DFT results

1. tetragonal InAu2Hf2 (#136): DFT-r2SCAN number of electrons in occupied 5d states per Hf atom 3.1, barycentre of the filled part of the Hf 5d band referenced to the Fermi energy -2.92 eV, number of electrons in occupied 5d states per Au atom 9.4, barycentre of the filled part of the Au 5d band referenced to the Fermi energy -6.07 eV, number of electrons in occupied 5s states per In atom 1.2, barycentre of the filled part of the In 5s band referenced to the Fermi energy -6.43 eV
2. orthorhombic ZnCd2S3 (#44), S-site N (NS): r2SCAN, against HSE06's band edges defect donor level below the conduction band edge 2.10 eV, acceptor transition level relative to the valence band maximum 0.62 eV, deepest defect level measured from the nearest band edge 0.62 eV
3. tetragonal HfBaN2 (#129): DFT-r2SCAN Ba RMS displacement per axis at 298 K 0.093 Å, Hf RMS displacement per axis at 298 K 0.061 Å, N RMS displacement per axis at 298 K 0.091 Å
4. Mg3AuAl3Ge2 (P-62m): DFT-r2SCAN average Bader charge of Mg 1.61 e, average Bader charge of Au -3.94 e, average Bader charge of Al 1.55 e, average Bader charge of Ge -2.77 e
5. black dioptase (CuSiO3) (R-3), (11-20) surface, ending in 2 O over Si, from the bulk band edges: DFT-r2SCAN surface ionization potential (IP) 8.25 eV
6. monoclinic ZrMn2F8 (#12): r2SCAN+U convex hull distance ΔE_hull 61 meV atom⁻¹, density ρ 4.03 g/cc
7. monoclinic La2NICl2 (#12): r2SCAN+rVV10 shifted to the HSE06 gap refractive index n (λ → ∞) 2.12, high-frequency dielectric constant 4.50, optical constant n at 589 nm 2.20, static electronic birefringence 0.059, birefringence (λ = 589 nm) 0.074, Abbe number (ν_d) 17
8. rhombohedral Pt7Ni9 (#166): DFT-r2SCAN density ρ 15.01 g/cc, E_hull (compound itself excluded from the hull) 49 meV atom⁻¹, atomization energy per atom 5.18 eV/atom, DOS at E_F 0.67 per eV per atom
9. tetragonal CuMnLaC (#129): DFT-r2SCAN average interband contribution to Im(ε) in the 800–2500 nm range 35
10. 3R-RhAgO2, O-site N (NO), growth conditions giving the lowest defect formation energy: r2SCAN with HSE06 band edges (remark: further charges may be stable) energy of defect formation with the Fermi level at the gap centre 2.48 eV
11. tetragonal CaCs2H2F2 (#139): DFT-r2SCAN ΔE_f -1.99 eV/atom
12. tetragonal Sn4AlLi3La2 (#115): DFT-HSE06 calculated band gap E_g 0.00 eV